Computed values

Calculations on Ca2MgCl6 (C2/m, No. 12) with HSE06 yield a computed band gap of 6.53 eV.
Calculations on 2H-WSe2 (P63/mmc, No. 194) (shear strain of +2.25% between the [1-100] and [11-20] directions) with rev-vdW-DF2 yield a computed band gap of 0.97 eV. In the lab, WSe2 (P63/mmc) shows a band gap of 1.2 eV (n-type).
Calculations on RbAuSnSe3 (C2/m) with HSE06 yield a computed band gap of 1.77 eV.
Calculations on InGaSnO5 (P2/m, No. 10) with HSE06 yield a computed band gap of 3.26 eV.
Calculations on ordered Mg0.6Hg0.4Se0.2Te0.8 (Cm, No. 8) with HSE06 yield a computed band gap of 1.15 eV.
Calculations on BaZnBiF (P4/nmm, No. 129) with HSE06 yield a computed band gap of 0.00 eV.
Calculations on SrMgAl (P4/nmm, No. 129) with r2SCAN yield a computed band gap of 0.00 eV.
With rev-vdW-DF2, we obtain for Rh5Sn3 (Cmmm, No. 65) a computed band gap of 0.00 eV.